| Compound | Space group | Case | Functional | Result | measured |
|---|---|---|---|---|---|
| 3C-SiC | - | +1% uniaxial strain along [001] | HSE06@PBE | calculated smallest direct gap 5.747 eV | unstrained SiC (3C, F-43m): smallest direct gap 6.0 eV (298 K) |
| CoP₂I₆ | C2/c, #15 | - | r2SCAN+U+rVV10 | density 4.22 g/cm³; energy above competing phases 70 meV/atom | - |